Simulation summary

Hf2ZrNi2 (#127) by r2SCAN → bare plasma frequency ωpl 2.90 eV, rms Fermi velocity ⟨v_F²⟩^(1/2) 2.48 ×10⁵ m/s, bulk resistivity × electron mean free path 15.5 ×10⁻¹⁶ Ω m², lowest Drude plasma frequency 2.34 eV, maximum plasma frequency 3.78 eV, resistivity–mean free path product along the best axis 9.22 ×10⁻¹⁶ Ω m²
Sr4La2Sb3O2 (#139) by r2SCAN+rVV10 → bare plasma frequency ωpl 2.04 eV, rms Fermi velocity ⟨v_F²⟩^(1/2) 3.54 ×10⁵ m/s, bulk resistivity × electron mean free path 45.6 ×10⁻¹⁶ Ω m², lowest Drude plasma frequency 0.26 eV, maximum plasma frequency 2.50 eV, resistivity–mean free path product along the best axis 30.6 ×10⁻¹⁶ Ω m²
K2U2NpS6 (C2/m) by r2SCAN+rVV10 → bare plasma frequency ωpl 0.37 eV, rms Fermi velocity ⟨v_F²⟩^(1/2) 1.14 ×10⁵ m/s, bulk resistivity × electron mean free path 502 ×10⁻¹⁶ Ω m², lowest Drude plasma frequency 0.05 eV, maximum plasma frequency 0.55 eV, resistivity–mean free path product along the best axis 252 ×10⁻¹⁶ Ω m²
Ba2Au4ZnSi3 (#115) by r2SCAN → bare plasma frequency ωpl 4.47 eV, rms Fermi velocity ⟨v_F²⟩^(1/2) 6.65 ×10⁵ m/s, bulk resistivity × electron mean free path 17.3 ×10⁻¹⁶ Ω m², lowest Drude plasma frequency 3.84 eV, maximum plasma frequency 4.75 eV, resistivity–mean free path product along the best axis 15.0 ×10⁻¹⁶ Ω m²